Calculated properties

Formula, Symmetry, Theory, Result
BaMg₂V₂O₈, I4₁/acd, r2SCAN meta-GGA, heat capacity Cv at 50 K 31 J/(mol K); heat capacity Cv at 100 K 95 J/(mol K); heat capacity Cv at 200 K 190 J/(mol K); heat capacity Cv at 298 K 238 J/(mol K); heat capacity Cv at 600 K 295 J/(mol K); heat capacity Cv at 1000 K 313 J/(mol K)
Ba3Rh6PtB2, R-3m, r2SCAN meta-GGA, ΔE_hull 0.0 meV atom⁻¹; E_coh 5.19 eV atom⁻¹; DOS at EF 0.47 per eV per atom; bare electronic specific heat coefficient γ 13.2 mJ/(mol K²); density 9.79 g/cc; formation enthalpy with spin-orbit coupling -0.452 eV atom⁻¹